Computed values

As3 Au1 Pt4 Sr2 (space group P-4m2) was studied in r²SCAN, where its volume of the unit cell equals 203.7 Å³, its number of atoms in the cell equals 10 and its volume per atom equals 20.37 Å³.